Computed values

1. Sn₄InNi₂Y₄ [P1̄, no. 2], neutral point defect Inᵢ, 33-atom cell, from the pure elements: GGA-PBEsol formation energy 1.4 eV
2. Ga2GeO5 [Pnnm], neutral Ga vacancy, site 4g at 0.13 0.36 0, Ga-rich: r²SCAN formation energy 9.7 eV
3. Ru₃Mn₈Nb [P3m1, no. 156], neutral point defect Vac_Ru (next to 12 Mn, 3 Nb and 1 Ru), 36-atom cell, from the pure elements: r2SCAN+rVV10 formation energy 3.8 eV
4. D03 WTa₃ [Fm3̄m, no. 225], neutral point defect Vac_W, W-rich: r²SCAN formation energy 4.0 eV
5. Ir2PtCuAl8 [P422], neutral Ir vacancy (next to 8 Al and 2 Cu), 24-atom cell, from the pure elements: SCAN (remark: doubtful: it includes the strain energy of another functional's geometry) formation energy 3.3 eV
6. Ta3W13 [Amm2], neutral W vacancy (site 1 of 7), 32-atom cell, Ta-rich: PET-OMAD-S (machine-learned potential) formation energy 3.5 eV
7. Zn₂SeS [P3m1, no. 156], neutral point defect Vac_Zn, site 1b at 1/3 2/3 0.48, Zn-rich: r²SCAN formation energy 3.7 eV
8. AlAg₂Pd₂ [I4/mmm, no. 139], neutral point defect Vac_Pd, 25-atom cell, from the pure elements: HSE (remark: doubtful: it includes the strain energy of another functional's geometry) formation energy 2.0 eV
9. WAl3 [Pmm2], neutral Al vacancy (site 1 of 3), 32-atom cell, Al-rich: optB86b-vdW (remark: doubtful: it includes the strain energy of another functional's geometry) formation energy 1.1 eV
10. GaInNi₆ [P4/mmm, no. 123], neutral point defect Ga_In, 32-atom cell, from the pure elements: GGA-PBEsol formation energy -0.9 eV
11. Co₂RhMgC [P4/mmm, no. 123], neutral point defect Mg_Rh, 30-atom cell, from the pure elements: r²SCAN (remark: doubtful) formation energy 1.2 eV
12. HgMgSe₂ [P3m1, no. 156], neutral point defect Vac_Mg, Mg-rich: r2SCAN+rVV10 formation energy 4.8 eV
13. WHoB₄ [Pbam, no. 55], neutral point defect Vac_Ho, Ho-rich: r²SCAN formation energy 6.0 eV
14. FeNiB [Pmma], neutral Fe vacancy (11-fold site), 36-atom cell, from the pure elements: GGA-PBEsol formation energy 1.5 eV
15. Zr₂NaAsTe₂ [R3̄m, no. 166], neutral point defect Na_Te, 24-atom cell, from the pure elements: HSE (remark: doubtful: it includes the strain energy of another functional's geometry) formation energy 3.0 eV
16. AlIn₂Hf₉ [P4/mmm, no. 123], neutral point defect Al_In, 24-atom cell, from the pure elements: AM05 (remark: doubtful: it includes the strain energy of another functional's geometry) formation energy -0.1 eV
17. Sn₃AgAu₄Sr₂ [P4̄m2, no. 115], neutral point defect Sr_Sn (5-fold site), 30-atom cell, from the pure elements: GAM (remark: doubtful: it includes the strain energy of another functional's geometry) formation energy 1.0 eV
18. In₄Se₃S [P6₃mc, no. 186], neutral point defect Vac_Se, site 2b at 1/3 2/3 0.96, Se-rich: r2SCAN+rVV10 formation energy 2.5 eV
19. C14 Fe₂Nb, neutral point defect Vac_Nb, Nb-rich: r²SCAN formation energy 3.3 eV
20. Ti₄AlN₄ [P6₃/mmc, no. 194], neutral point defect Vac_Al, Al-rich: r²SCAN formation energy 2.6 eV
21. TaBa₂S₂Se₂ [I4/mmm, no. 139], neutral point defect Vac_Se, 35-atom cell, from the pure elements: r²SCAN formation energy 3.5 eV
22. Sn₅S₆Se₄ [P3̄m1, no. 164], neutral point defect Vac_S (site 1 of 3), 45-atom cell, from the pure elements: r2SCAN+D3(BJ) formation energy 1.8 eV
23. AlAuNb [P6̄m2, no. 187], neutral point defect Vac_Nb, 36-atom cell, from the pure elements: r²SCAN formation energy 1.0 eV
24. Bi₅Cu₂O₁₂ [C2/m, no. 12], neutral point defect Vac_O (next to 2 Bi and 2 Cu), 38-atom cell, from the pure elements: MACE-MPA-0 (machine-learned potential) formation energy 0.2 eV
25. wolframite-type TaScO₄ [P2/c, no. 13], neutral point defect Vac_Sc, Sc-rich: r²SCAN formation energy 14.5 eV
26. AlZnAu₂Mg [P3m1, no. 156], neutral point defect Zn_Mg, 30-atom cell, from the pure elements: r2SCAN-L (remark: doubtful: it includes the strain energy of another functional's geometry) formation energy 0.6 eV
27. CuRu₄Ta₃ [Pmmm, no. 47], neutral point defect Bᵢ, 32-atom cell, from the pure elements: HSE (remark: doubtful: it includes the strain energy of another functional's geometry) formation energy 1.0 eV
28. VMo₃S₆Se₂ [Cm, no. 8], neutral point defect Va_Se (site 2 of 2), 24-atom cell, from the pure elements: r²SCAN (remark: doubtful: it includes the strain energy of another functional's geometry) formation energy 2.7 eV
29. Ca3TaO6 [R-3], neutral O vacancy (site 2 of 2), 40-atom cell, from the pure elements: r²SCAN formation energy -1.0 eV
30. GaZnCu₆ [P6̄m2, no. 187], neutral point defect Vac_Cu (site 2 of 2), 24-atom cell, from the pure elements: r²SCAN formation energy 0.8 eV
31. Ca2Pd2Cu4P5 [I4/mmm], neutral Pd vacancy, 26-atom cell, from the pure elements: rev-vdW-DF2 (remark: doubtful: it includes the strain energy of another functional's geometry) formation energy 0.5 eV
32. Ni₆TiGe [P4/mmm, no. 123], neutral point defect Vac_Ge, 32-atom cell, from the pure elements: optB88-vdW (remark: doubtful: it includes the strain energy of another functional's geometry) formation energy 2.2 eV